DFT results

Within r²SCAN, tetragonal Y3Rh2Pd in P4/mmm is found to have a colour parameter L* of 74, a redness (a*) of 6, a colour coordinate b* of 13 and a chroma in the CIE L*a*b* colour space of 15.
Within r²SCAN+rVV10, rhombohedral PtBi2Se in R-3m is found to have a colour parameter L* of 88, a redness (a*) of -3, a colour coordinate b* of 4 and a chroma in the CIE L*a*b* colour space of 5.
Within r²SCAN, orthorhombic Ba2Pd in Pnma is found to have a colour parameter L* of 68, a redness (a*) of 0.00, a colour coordinate b* of -3 and a chroma in the CIE L*a*b* colour space of 3.
orthorhombic ThVB4 in Cmmm was studied in r²SCAN, where its colour parameter L* equals 72, its redness (a*) equals -1, its colour coordinate b* equals 1 and its chroma in the CIE L*a*b* colour space equals 2.
tetragonal HfCuIn2 in P4/mmm was studied in r²SCAN, where its colour parameter L* equals 78, its redness (a*) equals -2, its colour coordinate b* equals 1 and its chroma in the CIE L*a*b* colour space equals 2.
Within r²SCAN+rVV10, orthorhombic InTa2Te4 in Imm2 is found to have a colour parameter L* of 69, a redness (a*) of -1, a colour coordinate b* of 1 and a chroma in the CIE L*a*b* colour space of 1.
BiSnSe3 in P21/m was studied in r²SCAN+rVV10, where its colour parameter L* equals 69, its redness (a*) equals 0.00, its colour coordinate b* equals -6 and its chroma in the CIE L*a*b* colour space equals 6.
Within r²SCAN, YPtAl4Ge2 in R-3m is found to have a colour parameter L* of 77, a redness (a*) of -1, a colour coordinate b* of 1 and a chroma in the CIE L*a*b* colour space of 1.
Within r²SCAN, rhombohedral SrPdCuZn in R3m is found to have a colour parameter L* of 79, a redness (a*) of 3, a colour coordinate b* of 4 and a chroma in the CIE L*a*b* colour space of 5.
orthorhombic Y2Pt8Sb in Amm2 was studied in r²SCAN, where its colour parameter L* equals 80, its redness (a*) equals 1, its colour coordinate b* equals 5 and its chroma in the CIE L*a*b* colour space equals 5.
orthorhombic LaIn4 in Imma was studied in r²SCAN, where its colour parameter L* equals 87, its redness (a*) equals 0.00, its colour coordinate b* equals 4 and its chroma in the CIE L*a*b* colour space equals 4.
Within r²SCAN, rhombohedral Pd4GeSe8 in R-3m is found to have a colour parameter L* of 80, a redness (a*) of -3, a colour coordinate b* of 7 and a chroma in the CIE L*a*b* colour space of 7.